rhombohedral perovskite CuLaO3, +1% biaxial strain in the (0001) plane, other dimensions held
functional: PBEsol+DMFT
Sommerfeld coefficient γ: 3.820 mJ/(mol K²)